DFT results

PBEsol, harmonic predicts that Ti2O7C4 (space group Cmmm) has a ratio of the lowest phonon gap's upper edge to its lower (1 if there is no gap) by PBEsol of 1.21, a zero-point energy by PBEsol of 105.2 meV per atom and a vibrational entropy at 298 K by PBEsol of 202 J/(mol K). PBEsol, harmonic predicts that Ag2BaNa2Se3 (space group P-4m2) (element: Ba) has a ratio of the lowest phonon gap's upper edge to its lower (1 if there is no gap) by PBEsol of 1.33, a zero-point energy by PBEsol of 21.9 meV per atom, a vibrational entropy at 298 K by PBEsol of 352.8 J/(mol K), a mean frequency of Ba's vibrations by PBEsol of 56 cm⁻¹ and a mean force constant of Ba by PBEsol of 29 N/m.